| Compound | Space group | Functional | N_V (300 K) [per cm³] | Splitting between the top valence band and the next same-spin band [eV] | Absolute energy difference between the majority- and minority-spin VBMs [eV] |
|---|---|---|---|---|---|
| monoclinic MoP2O7 | P21/c | r2SCAN+U | 5.2e+20 | 0.00 | 1.46 |
| trigonal NaSr3Gd(PO4)3F | P-3 | r2SCAN | 1.4e+21 | 0.00 | 0.02 |
| rhombohedral UI2F | R3m | r2SCAN+rVV10 | 5.2e+20 | 0.05 | 2.14 |
| rhombohedral Sr6YCr(BO3)6 | R-3 | r2SCAN+U | 1.1e+21 | 0.00 | 0.48 |
| orthorhombic Cs2VBr5Cl | Fmm2 | r2SCAN+U+rVV10 | 1.1e+20 | 0.02 | 0.00 |
| Sr(VO)2(PO4)2·4H2O | Cc | r2SCAN+U | 2.4e+20 | 0.00 | 1.43 |
| CaCrSiO5 | C2/c | r2SCAN+U | 6.3e+19 | 0.02 | 1.19 |
| rhombohedral AgNpCl6 | R-3 | r2SCAN+rVV10 | 2e+20 | 0.35 | 0.38 |
| hexagonal MnP2O7 | P63/m | r2SCAN+U | 3.9e+20 | 0.00 | 0.10 |
| rhombohedral SrAg2MnCl6 | R-3 | r2SCAN+U+rVV10 | 6.4e+20 | 0.00 | 0.06 |
| rhombohedral Rb4La3UTe8 | R-3m | r2SCAN+rVV10 | 4.9e+20 | 0.00 | 1.37 |
| triclinic Li12Mo5O17 | P-1 | r2SCAN+U | 3.6e+20 | 0.02 | 0.02 |